When intermetallic Ba6MgAg2 [Immm, orthorhombic] is calculated with r2SCAN meta-GGA, the cell volume is 1659 Å³, the number of formula units Z is 4 and the volume per atom is 46.09 Å³. When ordered Mg0.4Cd0.4Hg0.2S [R3m, rhombohedral] is calculated with DFT (PBEsol), the conventional cell volume (hexagonal axes) is 720.6 Å³ and the number of atoms in the cell is 30. We ran r2SCAN meta-GGA on CaMo3P (calcium molybdenum phosphide) [P-3m1, trigonal] and found that its unit cell volume is 758.8 Å³, its number of atoms in the cell is 40 and its volume per atom is 18.97 Å³. We ran PET-MAD-S 1.6 (machine-learned potential) on LaGaSe2 (lanthanum gallium selenide) [Cmcm, orthorhombic] and found that its cell volume V (16 atoms) is 442.3 Å³ and its volume per atom is 27.65 Å³. When ordered Lu2Hf0.5Ti1.5O7 [Cc, monoclinic] is calculated with r²SCAN+U, the volume of the unit cell (88 atoms) is 1044 Å³. We ran r²SCAN+rVV10 on intermetallic Y5Ru4Ni [P4/mmm, tetragonal] and found that its unit cell volume (10 atoms) is 192.1 Å³. We ran PET-OMat-S (machine-learned potential) on InGaAlP3 (indium gallium aluminum phosphide) [P3m1, trigonal] and found that its unit cell volume is 135.9 Å³ and its number of atoms in the cell is 6. We ran r2SCAN meta-GGA on Ba5Se3STe [Cm] and found that its conventional cell volume is 748.6 Å³, its number of formula units Z is 2 and its volume per atom is 37.43 Å³. We ran HSEsol+SOC on KCsO2Cl [Cm, monoclinic] and found that its volume of the conventional unit cell (10 atoms) is 265.3 Å³. When Mn2BaSbAs [I4mm, tetragonal] is calculated with r2SCAN meta-GGA (remark: not the ground state; doubtful: it relaxed to a cell whose proportions differ from the given one's by over 8%), the cell volume is 263.6 Å³, the number of atoms in the cell is 10 and the volume per atom is 26.36 Å³. We ran DFT (PBEsol) on RuPdSi4 [R-3m] and found that its unit-cell volume (hexagonal axes, 18 atoms) is 274.7 Å³. We ran PBEsol+D3(BJ) on Ne [Fm-3m] and found that its volume of the unit cell is 80.54 Å³ and its number of atoms in the cell is 4. When intermetallic MoFePtNi [P4mm, tetragonal] is calculated with DFT (PBE), the cell volume V is 54.22 Å³ and the number of atoms in the cell is 4. We ran r2SCAN meta-GGA on beta-quartz GeO2 [P6222] and found that its unit-cell volume (9 atoms) is 147.1 Å³ and its volume per atom is 16.34 Å³. When Hf3ZrIn2C2 (hafnium zirconium indium carbide) [P-6m2, hexagonal] is calculated with DFT (PBEsol), the unit cell volume is 278.5 Å³ and the number of formula units Z is 2. We ran DFT (PBEsol) on SrZrO3 (strontium zirconium oxide) [R3c, rhombohedral] and found that its cell volume V (hexagonal axes, 30 atoms) is 412.3 Å³.